First-principles data

Compound	Space group	Case	Method	Remark	Result
Ca3 N6 Pu1 Tb2	#12	-	r²SCAN	4f levels left out	energy above hull 4 meV/atom; density 7.19 g/cm³; net moment without 4f moments 2 μB per formula unit
Cu4 Si2 Zr3	#189	Si 2p3/2 core level	HSE	-	binding energy from the Fermi level 98.51 eV
Al2 Te5	#87	-	r2SCAN+rVV10 shifted to the HSE06 gap	-	refractive index at 589 nm (across c) 5.63; refractive index at 589 nm (along c) 3.13
La2Cu2I	P-6m2	-	r2SCAN+rVV10	-	quadrupole coupling size (I) 136 MHz; highest NQR line (I) 40.8 MHz
ordered Mg0.2Zn0.8O	#156	Li_Zn, 1a position (0, 0, 0.4), optimal growth conditions for forming this defect	r2SCAN with HSE06 band edges	further charges may be stable	formation energy with Fermi level at valence band top (charge -1) 2.00 eV
Co1 Hf2 Pt9	#123	-	r²SCAN	-	calculated band gap 0.0 eV
PbS(110) grown on Rb2Se(110), fit 2	-	-	r2SCAN+rVV10 with HSE06 band edges	-	valence offset (film less substrate) 0.905 eV; conduction offset (film less substrate) -1.28 eV
KSbOSe	Cc	-	r2SCAN+rVV10 shifted to the HSE06 gap	-	refractive index at 589 nm (nearly perpendicular to the bc plane) 2.30; refractive index at 589 nm (along b) 2.40; refractive index at 589 nm (at 5° from c) 2.65
YAlIrO6	P-31c	at 300 K	r²SCAN	-	median free path (heat carriers) 39 nm; median speed (heat carriers) 3.1 km/s; median lifetime (heat carriers) 12 ps
La2 Ni3	#63	-	r²SCAN	-	states at the Fermi level per eV per atom of its element (La 5d) 0.71; states at the Fermi level per eV per atom of its element (La 4f) 0.063; states at the Fermi level per eV per atom of its element (Ni 3d) 0.59
Al1 Ca1 Cs1 F6	#74	-	HSE	-	calculated band gap 9.1 eV
Ga1 Na1 S1 Se1	#24	-	GGA-PBEsol	-	electron effective mass 0.23 m_e
CaSe(100) grown on GeSe(100)	-	-	r2SCAN+rVV10 with HSE06 band edges	-	valence offset (film less substrate) -0.48 eV; conduction offset (film less substrate) 1.04 eV
Cu1 In1 Y4	#11	-	r²SCAN	-	colour CIELAB (L*) 77; colour CIELAB (a*) -1; colour CIELAB (b*) 7; colour CIELAB (C*) 7
Mn1 O8 Pt3	#166	T = 600 K	r2SCAN+rVV10	-	median free path (heat carriers) 72 nm; median speed (heat carriers) 3.5 km/s; median lifetime (heat carriers) 17 ps
Mg1 O4 V2	#88	V 2p core level, reference: vanadium, in space group 229	r²SCAN	-	initial state part of the shift 0.40 eV
tricalcium silicate	#186	Cl_O (site 3 of 3), substitution level 1/20	r²SCAN	-	substitution energy 5.1 eV
In2S3	R-3c	+3.6% shear strain between [11-20] and [1-100]	LDA	doubtful: the gap is so narrow that the bands may be inverted	electron effective mass 0.06 m_e
Ge4 Hf4 Ni1	#62	(021)-oriented surface, NM calculation	GGA-PBEsol	-	surface energy 1.6 J/m2
NbWMo4	Cmmm	-	r²SCAN	-	reflectance (450 nm) 60 %; reflectance (550 nm) 56 %; reflectance (633 nm) 60 %; reflectance (650 nm) 60 %
hexagonal gallium telluride	#194	V_Te	r2SCAN+rVV10 with HSE06 band edges	-	unpaired electrons (charge 0) 0.00; unpaired electrons (charge -1) 1; unpaired electrons (charge -2) 0.00
Be2 O7 Rb2 Si2	#34	-	r²SCAN	-	mean Bader charge (Rb) 0.88 e; mean Bader charge (Be) 1.76 e; mean Bader charge (Si) 3.34 e; mean Bader charge (O) -1.71 e
Mn1 Ti1 V2	#71	-	r²SCAN	-	bulk modulus 191 GPa
Ba1 Bi2 Ni2	#12	-	r²SCAN	-	shear modulus 24.0 GPa; Young's modulus 63.0 GPa; Poisson ratio 0.31; density 9.05 g/cm³; hydrostatic bulk modulus 53.5 GPa; universal anisotropy index 0.84
Ga5 Mg1	#189	-	r²SCAN	-	magnetic moment 0.0 μB/atom
ordered LaIr2Sb0.5As1.5	#115	-	r²SCAN	-	interband ε2 (0.5 eV) 42; interband ε2 (0.75 eV) 22; interband ε2 (1 eV) 21; interband ε2 (1.25 eV) 20; interband ε2 (1.5 eV) 18; interband ε2 (2 eV) 17
Ba1 F6 V1	#12	-	HSE	-	sizes of the largest moments within atomic spheres (V) 0.78 μB
BaS3(100) on a SrSiO3(10-1) substrate, fit 2	-	-	r2SCAN+rVV10	-	work of separation 0.657 J/m²; shortest distance across 2.57 Å; interface dipole 0.359 eV
Ba1 O8 Si2 U1	#63	(010)-oriented surface	r²SCAN	-	surface ionization energy 6.2 eV
Co1 Fe1 O7 P2	#1	-	r2SCAN+U	-	Curie Weiss temperature -4.7 K
Sr4Cu2O7	P21/c	at 600 K	r²SCAN	-	median free path (heat carriers) 15 nm; median speed (heat carriers) 3.2 km/s; median lifetime (heat carriers) 4.1 ps
ordered Zr0.5Ti0.5CoCuIn	#115	(110)-plane biaxial strain: -1.6%	PET-MAD-S 1.6 (machine-learned potential)	-	lowest optical phonon at the zone centre (negative if imaginary) 38.05 cm⁻¹